DFT results

FeNb₂Te₃S₃ (space group Cm)
functional: rVV10
unit-cell volume (18 atoms): 423.5 Å³

La₄Os₆O₁₉ (space group I23)
functional: r2SCAN
cell volume V: 740.7 Å³
number of formula units Z: 2

CaIn₂TiO₆ (space group Pc)
functional: r2SCAN
conventional cell volume (80 atoms): 964.0 Å³

MgPdCuSi (space group F4̄3m)
functional: SCAN
cell volume V: 218.2 Å³
number of atoms in the cell: 16

Gd₂Rh₃Al (space group R3̄m)
functional: rVV10+U
unit cell volume (hexagonal axes): 336.1 Å³
number of formula units Z: 3
volume per atom: 18.67 Å³

perovskite calcium iridate
functional: r2SCAN
cell volume (Z = 4): 228.4 Å³

YAuO2 (space group R-3m)
functional: r2SCAN
cell volume V (hexagonal axes, Z = 3): 198.0 Å³

zinc-blende copper monobromide
functional: GFN1-xTB (tight binding)
conventional cell volume: 196.0 Å³
number of formula units Z: 4
volume per atom: 24.50 Å³

B2 YCu
functional: r2SCAN+rVV10
unit-cell volume: 40.98 Å³
number of formula units Z: 1

RhZn3Sb3 (space group Cmcm)
functional: r2SCAN+rVV10
unit cell volume: 581.0 Å³
number of formula units Z: 4
volume per atom: 20.75 Å³

fcc La (space group Fm-3m)
functional: PBE
conventional cell volume: 147.3 Å³
number of atoms in the cell: 4

Hf₄Ni₄BiSb₃ (space group Fmm2)
functional: r2SCAN+D3(BJ)
unit cell volume (Z = 4): 996.3 Å³
volume per atom: 20.76 Å³

Sr₃Sc₃Sb₄ (space group P2₁/m)
functional: r2SCAN
unit-cell volume: 629.0 Å³
number of formula units Z: 2

SrPdP₆ (space group C2/m)
functional: PBEsol
cell volume V: 328.1 Å³
number of formula units Z: 2

Pd₄InAl₃ (space group P2₁)
functional: r2SCAN
unit-cell volume: 489.3 Å³
number of formula units Z: 4

Cd5Mn3Se4Te4 (space group R3m)
functional: MACE-MPA-0 (machine-learned potential)
remark: not the ground state
unit cell volume (hexagonal axes): 1533 Å³
number of formula units Z: 3
volume per atom: 31.94 Å³

Ta₂MnCo₄Ir (space group P4/mmm)
functional: PBE
cell volume: 102.5 Å³
number of formula units Z: 1
volume per atom: 12.81 Å³

Ta3Co5Si2 (space group P4/mbm)
functional: PBE
volume of the conventional unit cell: 259.8 Å³
number of formula units Z: 2

AlTiN2 (space group P4/nmm)
functional: r2SCAN+rVV10
unit cell volume (Z = 2): 71.12 Å³

BaMnCrO6 (space group P1)
functional: r2SCAN+U
volume of the unit cell (Z = 8): 1032 Å³

Sc₂MgZrN (space group P4/mmm)
functional: r2SCAN
cell volume (5 atoms): 91.40 Å³

CuTa2Sb3 (space group P-4m2)
functional: r2SCAN+SOC
unit-cell volume (6 atoms): 118.0 Å³

BaZn2GaSn (space group I4mm)
functional: r2SCAN+SOC
cell volume V: 237.6 Å³
number of atoms in the cell: 10

La₂Ag₄AlCdIn₂ (space group P4mm)
functional: r2SCAN
cell volume V: 238.0 Å³
number of atoms in the cell: 10
volume per atom: 23.80 Å³